Simulation summary

We ran DFT-r2SCAN on Pd5Bi2 (Cccm) and found that its unscreened Drude plasma frequency ħω_p is 3.64 eV, its unscreened plasma energy (minimum over polarisation directions) is 3.15 eV, its Q_LSP (−ε′/ε″) at 633 nm is 0.27, its solar energy absorption of an opaque layer is 36 %, its luminous transmittance of a 10 nm thick film is 20 % and its width of the hyperbolic region is 0.00 eV. We ran DFT-r2SCAN on Ir4Ga4AlB (C2/m) and found that its avg. NN distance at the Ga site (9 neighbors) is 2.739 Å. When Rb2Li14Pb3O14 (Immm) is calculated with DFT-r2SCAN, the Eg (r2SCAN, no SOC) is 2.55 eV. When Ca3Ga2Ge2 (C2/m) is calculated with DFT-r2SCAN (remark: metallic, and in good metals electrons carry most of the heat), the B/G is 1.39, the P-wave velocity VP is 4.94 km/s, the transverse sound velocity is 3.00 km/s, the average speed of sound is 3.31 km/s, the θD is 341 K and the minimum lattice thermal conductivity κ_min is 0.73 W/(m K). We ran r2SCAN+rVV10 on C18H15NO2 (P-1) and found that its EFG Vzz (N) is -7.04 ×10²¹ V/m², its N-site field-gradient asymmetry parameter is 0.04, its N quadrupolar coupling magnitude is 3.48 MHz and its highest NQR transition frequency for N is 2.64 MHz. We ran r2SCAN+rVV10 and r2SCAN on Cs2Hg3Ge2S8 (P-1) and found that its wavenumber ν̃ of the most intense IR line is 384 cm-1, its band strength A of the most intense IR absorption is 513 km/mol, its IR intensity summed over all modes is 3348 km/mol and its highest LO frequency of the IR-active modes is 407 cm-1. When CaAl2TaS6 (P21) is calculated with DFT-r2SCAN, the mass per unit volume is 3.26 g/cm3, the decomposition energy (negative if stable) is 38 meV atom⁻¹ and the cohesive energy is 4.96 eV/atom. When In2Se3 (Imm2) is calculated with r2SCAN+rVV10, the ΔE_hull is 14 meV atom⁻¹, the cohesive energy is 3.34 eV/atom and the mass per unit volume is 5.33 g/cm3. In the lab, In2Se3 (phase not stated) shows a cohesive energy of 3.05 eV per atom (heats of formation). In the lab, In2Se3 (α) shows a density of 5.77 g/cm³ (X-ray density). When KBa2ReO6 (Fm-3m) is calculated with HSE06+BSE, the Eb (lowest direct exciton) is 1.442 eV and the spectral position of the lowest-energy bright exciton is 2.381 eV. When Ga2Al3Se8 (C2/m) is calculated with DFT-HSE06, the atomic volume is 21.9 A^3/atom. When SrCaYBiO6 (P222) is calculated with DFT-r2SCAN, the ⟨q_Bader⟩(Sr) is 1.64 e, the ⟨q_Bader⟩(Ca) is 1.63 e, the ⟨q_Bader⟩(Y) is 2.22 e, the ⟨q_Bader⟩(Bi) is 2.62 e and the ⟨q_Bader⟩(O) is -1.35 e. When SrCa2F6 (I4/mmm) (at 600 K) is calculated with DFT-r2SCAN, the median mean free path of heat-carrying phonons is 5.5 nm, the median group speed of heat-conducting phonon modes is 3.1 km/s and the τ_median of heat-conducting phonons is 1.9 ps.